DFT results

Task: estimate the PBEsol result for Mg2HgZn2O5 (space group R3m).
Answer: volume of the conventional unit cell (hexagonal axes) 382.0 Å³ and number of atoms in the cell 30

Q: What does MACE-MPA-0 (machine-learned potential) give for In2AsSb (space group Pmn21)?
A: The volume of the unit cell is 262.6 Å³ and the number of atoms in the cell is 8.

Q: What does SevenNet-0 (machine-learned potential) give for TaMoN2 (space group P-6m2) (remark: doubtful: it relaxed to a cell whose proportions differ from the given one's by over 8%)?
A: The volume of the conventional unit cell is 42.57 Å³ and the number of formula units Z is 1.

Q: What does PET-OMat-S+D3(BJ) (machine-learned potential) give for Sb2Se3 (space group C2/m)?
A: The unit cell volume (Z = 4) is 534.8 Å³ and the volume per atom is 26.74 Å³.

Q: What does PBEsol give for In3Ga2AsSb4 (space group R3m)?
A: The unit cell volume (hexagonal axes) is 926.2 Å³ and the number of formula units Z is 3.

Task: estimate the r2SCAN result for GaAsO3 (space group P6322).
Answer: cell volume (20 atoms) 276.8 Å³ and volume per atom 13.84 Å³

Q: What does r2SCAN give for CaCoRhB2 (space group I-4m2)?
A: The unit cell volume (Z = 2) is 135.6 Å³.

Q: What does vdW-DF-cx give for silicon diselenide (space group P-3m1)?
A: The unit cell volume is 63.97 Å³, the number of atoms in the cell is 3 and the volume per atom is 21.32 Å³.

Q: What does MACE-MPA-0 (machine-learned potential) give for gadolinium pyrosilicate (space group C2/m)?
A: The conventional cell volume (22 atoms) is 303.7 Å³.

Q: What does r2SCAN give for SrNbNiAs2 (space group I-4m2)?
A: The conventional cell volume is 208.5 Å³, the number of atoms in the cell is 10 and the volume per atom is 20.85 Å³.

Q: What does PET-OMat-S (machine-learned potential) give for Pb4Se3Te (space group C2/m)?
A: The volume of the conventional unit cell is 500.9 Å³, the number of formula units Z is 2 and the volume per atom is 31.30 Å³.

Q: What does PBEsol give for AgCd4O4 (space group I4/m)?
A: The unit cell volume (18 atoms) is 258.3 Å³.

Task: estimate the LDA result for MgTiIrAl (space group F-43m).
Answer: cell volume V (16 atoms) 231.2 Å³

Task: estimate the PBEsol result for Fe3Pd3Pt2Ni2 (space group Pm).
Answer: volume of the conventional unit cell (Z = 1) 130.8 Å³ and volume per atom 13.08 Å³

Task: estimate the r2SCAN result for Pb2Ge2SeSTe2 (space group Pm) (remark: doubtful: the cells may differ in a second way, such as a distortion that only some of them made, so their differences needn't come from the stated change).
Answer: conventional cell volume (8 atoms) 232.2 Å³

Task: estimate the PBEsol result for RuNiGeSi (space group Pm).
Answer: volume of the conventional unit cell 105.6 Å³ and number of formula units Z 2

Q: What does PET-OMAD-S (machine-learned potential) give for cesium chloride (space group R-3m)?
A: The volume of the unit cell (hexagonal axes, 6 atoms) is 201.2 Å³ and the volume per atom is 33.54 Å³.

Q: What does r2SCAN give for LiSbO2 (space group C2/c)?
A: The conventional cell volume (16 atoms) is 256.5 Å³ and the volume per atom is 16.03 Å³.

Q: What does PBE give for Hg2STe (space group Cm)?
A: The unit cell volume is 507.9 Å³, the number of formula units Z is 4 and the volume per atom is 31.74 Å³.

Q: What does PET-OMat-S (machine-learned potential) give for CaF2 (space group Fm-3m)?
A: The cell volume V is 167.9 Å³ and the number of atoms in the cell is 12.

Q: What does PET-MAD-S 1.6 (machine-learned potential) give for SrAg4CTe (space group R3m)?
A: The cell volume V (hexagonal axes) is 439.2 Å³ and the number of formula units Z is 3.

Q: What does PET-OMAD-S (machine-learned potential) give for MgV2S4O2 (space group Cm)?
A: The unit cell volume (Z = 2) is 337.8 Å³.

Task: estimate the r2SCAN result for HfIr2Ga (space group Fmmm).
Answer: volume of the conventional unit cell (16 atoms) 249.2 Å³

Q: What does r2SCAN give for CuGa2AsSe2 (space group I-4m2)?
A: The cell volume (Z = 2) is 265.8 Å³ and the volume per atom is 22.15 Å³.